| formula | symmetry | theory | calculated band gap [eV] |
|---|---|---|---|
| AgAlPbSe<sub>4</sub> | I-4 | SCAN | 0.75 |
| Cs2RbSr2Br7 | I4/mmm | HSE06 | 5.28 |